First-principles data

PBE predicts that Hf3ZrC4 (Pm-3m) has a formation energy of -1.0 eV per atom. PBE predicts that wurtzite magnesium selenide has a formation energy of -1.3 eV per atom. In experiments on MgSe (phase not stated), the formation enthalpy is -272.9 kJ/mol. r²SCAN+rVV10 gives GaAlCl4 (Pnna) a formation energy of -1.5 eV per atom. PBEsol predicts that TiNbO4 (Imm2) has a formation energy of -2.8 eV per atom. PBEsol gives YVCoAu (Amm2) (remark: doubtful: it includes the strain energy of another functional's geometry) a formation energy of 0.0 eV per atom. LDA gives NbTaC2 (P4/nmm) (remark: doubtful: it includes the strain energy of another functional's geometry) a formation energy of -0.7 eV per atom. MACE-MPA-0 (machine-learned potential) gives Zr2TiN3 (P-3m1) a formation energy of -1.7 eV per atom. r2SCAN predicts that AgBiO2 (P2_1/m) has a formation energy of -0.8 eV per atom. PBE gives NaCuSi (P6_3/mmc) (remark: doubtful: it includes the strain energy of another functional's geometry) a formation energy of 0.2 eV per atom. PBEsol predicts that PdPt6Ga2 (P63/mcm) has a formation energy of -0.3 eV per atom. PBEsol gives InGaBP3 (P3m1) a formation energy of 0.0 eV per atom. r2SCAN predicts that MgSiAs2 (magnesium silicon arsenide) (P2_1) has a formation energy of -0.4 eV per atom. PBE gives RbPdCrF6 (F-43m) a formation energy of -2.2 eV per atom. PBEsol gives WMo2Pt (P4/mmm) a formation energy of -0.1 eV per atom. r2SCAN predicts that Gd2CdSb4 (P-4m2) has a formation energy of -0.8 eV per atom. rev-vdW-DF2 gives TlBiTeI2 (P2_1/m) a formation energy of -0.4 eV per atom. r²SCAN+U gives Li5VO2F4 (P-3m1) a formation energy of -2.9 eV per atom. r²SCAN+rVV10 predicts that GaHfSe3 (P3m1) has a formation energy of -1.2 eV per atom. PBE+D4 gives CuCl2 (R-3m) a formation energy of -0.5 eV per atom. When CuCl2 (C2/m) is measured, the formation enthalpy is -220.1 kJ/mol, or -0.7604 eV/atom (298 K). PBE gives LaHBr2 (P6_3/mmc) a formation energy of -1.6 eV per atom. r²SCAN+D4 gives CH3NH3Br2 (P-1) a formation energy of -0.4 eV per atom. optB88-vdW gives InGa2P3 (Imm2) (remark: doubtful: it includes the strain energy of another functional's geometry) a formation energy of -0.3 eV per atom. r²SCAN+rVV10 gives KSrAs (P4/nmm) a formation energy of -0.9 eV per atom. r2SCAN gives LiPd2H2 (I4/mmm) a formation energy of -0.3 eV per atom.